{"compound": "Tl2SiSe3", "space_group": "P-1", "method": "DFT-r2SCAN", "volume of the conventional unit cell (Z = 2) [Å³]": 360.5}
{"compound": "half-Heusler TiIrAs", "method": "DFT-HSE06", "volume of the unit cell (Z = 4) [Å³]": 202.6, "volume per atom [Å³]": 16.88}
{"compound": "cubic Ag3PO4 (silver phosphate)", "space_group": "P-43n", "method": "BEEF-vdW", "conventional cell volume (16 atoms) [Å³]": 233.9}
{"compound": "Cs2UO2Br4", "space_group": "C2/m", "method": "BEEF-vdW", "unit cell volume [Å³]": 654.1, "number of atoms in the cell": 18, "volume per atom [Å³]": 36.34}